| Crystal | Symmetry | System | Method | Remark | Result |
|---|---|---|---|---|---|
| Zr4AuN2 | Cmcm | - | r2SCAN | - | computed fundamental gap including spin–orbit effects 0.00 eV |
| RbMo3Te3 | P6_3/m | - | HSE06 | - | computed fundamental gap including spin–orbit effects 0.00 eV |
| Ti(O0.9375Se0.0625)2 | Pbca | randomly mixed alloy | HSE06 | - | computed fundamental gap including spin–orbit effects 2.14 eV |
| Pd8Sb2Se | C2/m | - | HSE06 | - | computed fundamental gap including spin–orbit effects 0.00 eV |
| BaRh5Sb2 | Immm | - | r2SCAN | - | computed fundamental gap including spin–orbit effects 0.00 eV |
| Ba2SnSb2 | Immm | - | HSE06 | - | computed fundamental gap including spin–orbit effects 0.00 eV |
| AuPbSb | P6_3mc | - | r²SCAN+rVV10 | - | computed fundamental gap including spin–orbit effects 0.00 eV |
| La2IrZn3 | Cm | - | r2SCAN | - | computed fundamental gap including spin–orbit effects 0.00 eV |
| Mg2Pt2Al | Immm | - | r2SCAN | - | computed fundamental gap including spin–orbit effects 0.00 eV |
| YAcCo4B4 | P4/mmm | - | r2SCAN | - | computed fundamental gap including spin–orbit effects 0.00 eV |
| Hf2Cu2Sn | Cmmm | - | r2SCAN | - | computed fundamental gap including spin–orbit effects 0.00 eV |
| Ca2Pt3ZnSn4 | P-4m2 | - | r2SCAN | - | computed fundamental gap including spin–orbit effects 0.00 eV |
| Y2Bi | P4/nmm | - | r²SCAN+rVV10 | - | computed fundamental gap including spin–orbit effects 0.00 eV |
| Y4BiSe3 | Cmmm | - | r²SCAN+rVV10 | - | computed fundamental gap including spin–orbit effects 0.00 eV |
| Au2Se | P4/nmm | - | r²SCAN+rVV10 | - | computed fundamental gap including spin–orbit effects 0.00 eV |
| RaMgGe | P4/nmm | - | HSE06 | - | computed fundamental gap including spin–orbit effects 0.00 eV |
| Cd0.886Mg0.114Se | F-43m | random alloy | HSE06 | - | computed fundamental gap including spin–orbit effects 1.61 eV; computed bowing parameter b of the energy gap 0.34 eV |
| FePt9Al2 | P4/mmm | - | r2SCAN | - | computed fundamental gap including spin–orbit effects 0.00 eV |
| SrBiOsO6 | P-31c | - | r2SCAN | - | computed fundamental gap including spin–orbit effects 0.00 eV |
| ordered Ge0.125Si0.875O2 | P3_121 | - | HSE06 | - | computed fundamental gap including spin–orbit effects 7.30 eV |
| Ca6PdPt5 | Cmmm | - | r2SCAN | - | computed fundamental gap including spin–orbit effects 0.00 eV |
| Ba0.9Sr0.1MoO4 | I4_1/a | randomly mixed alloy | HSE06 | - | computed fundamental gap including spin–orbit effects 5.54 eV; computed bowing parameter b of the energy gap 0.13 eV |
| CrCoIr2 | Cmcm | - | r2SCAN | - | computed fundamental gap including spin–orbit effects 0.00 eV |
| PtZnGe | P4/nmm | - | r2SCAN | - | computed fundamental gap including spin–orbit effects 0.00 eV |
| Sr2RhAuN | P4/mmm | - | r2SCAN | - | computed fundamental gap including spin–orbit effects 0.00 eV |
| Ca4BiSbO | I4/mmm | randomly mixed alloy | HSE06 | - | computed fundamental gap including spin–orbit effects 1.10 eV; computed Eg (direct) 1.78 eV; computed bowing parameter b of the energy gap 0.02 eV; optical bowing coefficient including spin–orbit interaction 0.15 eV |
| Cu3Te2 | P2_1/m | - | HSE06 | - | computed fundamental gap including spin–orbit effects 0.00 eV |
| ZrPt2Zn3 | P6/mmm | - | r2SCAN | - | computed fundamental gap including spin–orbit effects 0.00 eV |
| Mg2CuAuAs2 | Pm | - | r2SCAN | - | computed fundamental gap including spin–orbit effects 0.00 eV |
| SrPd2Sn2 | P21/m | - | r2SCAN | - | computed fundamental gap including spin–orbit effects 0.00 eV |
| La2RhPt7P | Amm2 | - | r2SCAN | - | computed fundamental gap including spin–orbit effects 0.00 eV |
| Cs4PrAc3S8 | R-3m | - | HSE06 | 4f levels left out | computed fundamental gap including spin–orbit effects 3.32 eV |